[r²SCAN+rVV10] delta-ZnCl₂: root-mean-square displacement of Zn along one axis at 0 K = 0.054 Å, root-mean-square displacement of Cl along one axis at 0 K = 0.064 Å
[DFT-r2SCAN] ZnCO3 (Pnma): root-mean-square displacement of Zn along one axis at 0 K = 0.044 Å, root-mean-square displacement of C along one axis at 0 K = 0.050 Å, root-mean-square displacement of O along one axis at 0 K = 0.058 Å
[r²SCAN+rVV10] Al₂SrBa₂As₄ (C2/m): root-mean-square displacement of Ba along one axis at 0 K = 0.042 Å, root-mean-square displacement of Sr along one axis at 0 K = 0.042 Å, root-mean-square displacement of Al along one axis at 0 K = 0.054 Å, root-mean-square displacement of As along one axis at 0 K = 0.043 Å
[r²SCAN+U] Mg5CoO6 (C2/m): root-mean-square displacement of Mg along one axis at 0 K = 0.047 Å, root-mean-square displacement of Co along one axis at 0 K = 0.038 Å, root-mean-square displacement of O along one axis at 0 K = 0.051 Å
[r²SCAN+rVV10] BiIn (P4/nmm): root-mean-square displacement of In along one axis at 0 K = 0.047 Å, root-mean-square displacement of Bi along one axis at 0 K = 0.041 Å
[DFT-r2SCAN] half-Heusler SnPdHf: root-mean-square displacement of Hf along one axis at 0 K = 0.030 Å, root-mean-square displacement of Pd along one axis at 0 K = 0.034 Å, root-mean-square displacement of Sn along one axis at 0 K = 0.033 Å
[DFT-r2SCAN] elpasolite-type AgKCs₂F₆: root-mean-square displacement of Cs along one axis at 0 K = 0.050 Å, root-mean-square displacement of K along one axis at 0 K = 0.054 Å, root-mean-square displacement of Ag along one axis at 0 K = 0.037 Å, root-mean-square displacement of F along one axis at 0 K = 0.081 Å
[DFT-r2SCAN] NiSr₂N₂ (I4/mmm): root-mean-square displacement of Sr along one axis at 0 K = 0.040 Å, root-mean-square displacement of Ni along one axis at 0 K = 0.043 Å, root-mean-square displacement of N along one axis at 0 K = 0.062 Å